Computed values

Formula; Symmetry; System; Theory; Result
KNaReCl6; P-31c; -; r²SCAN+rVV10; "energy above the ground-state hull 45 meV atom⁻¹; crystal binding energy relative to isolated atoms 3.51 eV/atom; density 3.05 g/cm³; formation energy E_f calculated with spin–orbit coupling (SOC) -1.514 eV/atom"
TmRhIn; P-62m; -; DFT (r2SCAN); "indium electric field gradient (V_zz) -3.07 ×10²¹ V/m²; asymmetry parameter of the electric field gradient at In 0.17; In quadrupolar coupling magnitude 57.3 MHz; highest NQR transition frequency for In 9.52 MHz"
monoclinic Cr1 Rb3 Sc2 Te6; C2/m, monoclinic; -; r²SCAN+rVV10 shifted to the HSE06 gap; "RI (long-wavelength limit) 2.79; high-frequency dielectric constant ε_∞ 7.76; real part of the complex refractive index at 589 nm 3.32; static electronic birefringence 0.336; Δn at 589 nm 0.604; E_onset (direct absorption, α = 1/μm) 1.34 eV"
monoclinic Ni3 Ru1 Si4; Pm, monoclinic; -; DFT (r2SCAN); g(E_F) 0.20 per eV per atom
β′-MoO3; -; strained +2.25% in shear between [010] and [001]; DFT (r2SCAN); "strain energy E_s 1.095 meV atom⁻¹; tangential stress 1.131 GPa"
LiCoInF6; P42nm; -; r²SCAN+U shifted to the HSE06 gap; "n(E ⊥ c) at 589 nm 1.50; RI at 589 nm (along c) 1.53"
orthorhombic Ba1 Ga1 N1; Cmcm, orthorhombic; -; DFT (r2SCAN); atomic volume 22.7 A^3/atom
DyCo4B4; P42/nmc; -; DFT (r2SCAN); "B quadrupolar coupling magnitude 0.586 MHz; highest NQR transition frequency for B 0.297 MHz"
orthorhombic Ba1 Pt1 Sr3; Cmc2_1, orthorhombic; -; r²SCAN+rVV10; "plasma energy 1.24 eV; v_F,rms 2.15 ×10⁵ m/s; ρ_0λ product 75.6 ×10⁻¹⁶ Ω m²; lowest Drude plasma frequency 1.11 eV; maximum plasma energy ħω_p 1.40 eV; resistivity scaling figure of merit ρλ for the best axis 59.2 ×10⁻¹⁶ Ω m²"
cubic Ca3 O12 Si3 Y2; Ia-3d, cubic; 300 K; DFT (r2SCAN); "size of cubic forces relative to harmonic forces in per cent for classical thermal motion 14; percent 4-phonon contribution to τ⁻¹ of heat-carrying phonons 7; percentage contribution of tunneling to thermal conductivity 32"
orthorhombic Al1 Mg14 Sb1; Amm2, orthorhombic; -; DFT (r2SCAN); "Sb quadrupolar coupling magnitude 62.4 MHz; highest NQR transition frequency for Sb 17.8 MHz"
Ba3MnNb2O9; P-3m1; -; r²SCAN+U; gravimetric heat capacity (T = 300 K) 0.395 J/g·K
orthorhombic Ga2 Ge2 In1 Rh1 Sc3; Amm2, orthorhombic; -; DFT (r2SCAN); "second-order elastic constant C11 187 GPa; second-order elastic constant C12 71.2 GPa; second-order elastic constant C13 72.2 GPa; second-order elastic constant C22 172 GPa; second-order elastic constant C23 61.8 GPa; second-order elastic constant C33 187 GPa"
InGeF7; P-1; -; DFT (r2SCAN); magnetic moment 0.00 μB/atom
SrAgGa; P63/mmc; -; DFT (r2SCAN); formation enthalpy -0.36 eV/atom
tetragonal Mo1 Zr4; I4/m, tetragonal; constrained to the Ti4Mo lattice; DFT (PBEsol); "density of states N(E) averaged over approximately E_F ± 0.2 eV 1.043 states/eV per atom; direction-averaged ω_p 6.326 eV; basal-plane Drude plasma energy ħω_p 5.966 eV; c-axis Drude plasma frequency 6.991 eV; bulk resistivity × MFP, directional mean 6.409 10⁻¹⁶ Ω m²; basal-plane ρλ 7.359 10⁻¹⁶ Ω m²"